First-principles data

Task: estimate the r2SCAN+U result for Pa4Cu2O11 (space group C222_1).
Answer: unit cell volume (68 atoms) 1091 Å³ and volume per atom 16.05 Å³